{"compound": "Au2Zn2In", "space_group": "P4/mbm", "method": "r²SCAN", "energy above hull [meV/atom]": 84, "cohesive energy [eV/atom]": 2.60, "states at Fermi level [per eV per atom]": 0.28, "unenhanced Sommerfeld coefficient [mJ/(mol K²)]": 3.25, "density [g/cm³]": 11.84, "formation energy with spin-orbit coupling [eV/atom]": -0.169}
{"compound": "Mg₇Ga", "space_group": "I4/mmm", "method": "r²SCAN", "energy above hull [meV/atom]": 36, "cohesive energy [eV/atom]": 1.88, "states at Fermi level [per eV per atom]": 0.36, "unenhanced Sommerfeld coefficient [mJ/(mol K²)]": 6.80, "density [g/cm³]": 2.33}
{"compound": "U₄As₃N₄", "space_group": "Amm2", "method": "r²SCAN", "energy above hull [meV/atom]": 0.0, "cohesive energy [eV/atom]": 5.96, "states at Fermi level [per eV per atom]": 0.51, "unenhanced Sommerfeld coefficient [mJ/(mol K²)]": 13.3, "density [g/cm³]": 10.63, "formation energy with spin-orbit coupling [eV/atom]": -1.500}
{"compound": "Pd₂AuAl", "space_group": "P4/mmm", "method": "r²SCAN", "energy above hull [meV/atom]": 48, "cohesive energy [eV/atom]": 4.39, "states at Fermi level [per eV per atom]": 0.18, "unenhanced Sommerfeld coefficient [mJ/(mol K²)]": 1.68, "density [g/cm³]": 12, "formation energy with spin-orbit coupling [eV/atom]": -0.596}
{"compound": "Hf₃FeGa₃", "space_group": "C2/m", "method": "r²SCAN", "energy above hull [meV/atom]": 56, "cohesive energy [eV/atom]": 5.08, "states at Fermi level [per eV per atom]": 0.44, "unenhanced Sommerfeld coefficient [mJ/(mol K²)]": 7.21, "density [g/cm³]": 10.87, "formation energy with spin-orbit coupling [eV/atom]": -0.466}
{"compound": "La4YPd15", "space_group": "P4/mmm", "method": "r²SCAN", "energy above hull [meV/atom]": 0.0, "cohesive energy [eV/atom]": 4.90, "states at Fermi level [per eV per atom]": 0.24, "unenhanced Sommerfeld coefficient [mJ/(mol K²)]": 11.6, "density [g/cm³]": 10.19}
{"compound": "YScCo2Ga", "space_group": "Imm2", "method": "r²SCAN", "energy above hull [meV/atom]": 137, "cohesive energy [eV/atom]": 4.42, "states at Fermi level [per eV per atom]": 0.71, "unenhanced Sommerfeld coefficient [mJ/(mol K²)]": 8.40, "density [g/cm³]": 6.23}
{"compound": "Sr3Rh2Zn9", "space_group": "Immm", "method": "r²SCAN", "energy above hull [meV/atom]": 44, "cohesive energy [eV/atom]": 2.41, "states at Fermi level [per eV per atom]": 0.45, "unenhanced Sommerfeld coefficient [mJ/(mol K²)]": 14.7, "density [g/cm³]": 6.37}
{"compound": "CuAgSb", "space_group": "F-43m", "method": "r²SCAN", "energy above hull [meV/atom]": 39, "cohesive energy [eV/atom]": 3.06, "states at Fermi level [per eV per atom]": 0.33, "unenhanced Sommerfeld coefficient [mJ/(mol K²)]": 2.31, "density [g/cm³]": 8.34, "formation energy with spin-orbit coupling [eV/atom]": 0.041}
{"compound": "HoCd₃", "space_group": "Cmcm", "method": "r²SCAN", "energy above hull [meV/atom]": 0.0, "states at Fermi level [per eV per atom]": 0.43, "unenhanced Sommerfeld coefficient [mJ/(mol K²)]": 4.00, "density [g/cm³]": 9.09}
{"compound": "Mg4Ag5Bi", "space_group": "P4/mmm", "method": "r²SCAN", "energy above hull [meV/atom]": 75, "cohesive energy [eV/atom]": 2.47, "states at Fermi level [per eV per atom]": 0.33, "unenhanced Sommerfeld coefficient [mJ/(mol K²)]": 7.9, "density [g/cm³]": 7.26, "formation energy with spin-orbit coupling [eV/atom]": -0.117}
{"compound": "Y₅Ni₂Pd", "space_group": "I4/mcm", "method": "r²SCAN", "energy above hull [meV/atom]": 29, "cohesive energy [eV/atom]": 4.65, "states at Fermi level [per eV per atom]": 0.90, "unenhanced Sommerfeld coefficient [mJ/(mol K²)]": 17.04, "density [g/cm³]": 5.96}
{"compound": "CaBiIrO₆", "space_group": "P-31c", "method": "r²SCAN", "energy above hull [meV/atom]": 101, "cohesive energy [eV/atom]": 4.54, "states at Fermi level [per eV per atom]": 0.28, "unenhanced Sommerfeld coefficient [mJ/(mol K²)]": 5.94, "density [g/cm³]": 7.47, "formation energy with spin-orbit coupling [eV/atom]": -1.323}
{"compound": "Tm₃Ir", "space_group": "Pnma", "method": "r²SCAN", "remark": "4f levels left out", "energy above hull [meV/atom]": 0.0, "states at Fermi level [per eV per atom]": 0.73, "unenhanced Sommerfeld coefficient [mJ/(mol K²)]": 6.84, "density [g/cm³]": 11.53, "formation energy with spin-orbit coupling [eV/atom]": -0.715}
{"compound": "AgZnAl6", "space_group": "Amm2", "method": "r²SCAN", "energy above hull [meV/atom]": 58, "cohesive energy [eV/atom]": 3.19, "states at Fermi level [per eV per atom]": 0.36, "unenhanced Sommerfeld coefficient [mJ/(mol K²)]": 6.80, "density [g/cm³]": 4.34}
{"compound": "Ru₂TiAl", "space_group": "P4/mmm", "method": "r²SCAN", "energy above hull [meV/atom]": 9, "cohesive energy [eV/atom]": 6.04, "states at Fermi level [per eV per atom]": 0.62, "unenhanced Sommerfeld coefficient [mJ/(mol K²)]": 5.88, "density [g/cm³]": 8.30}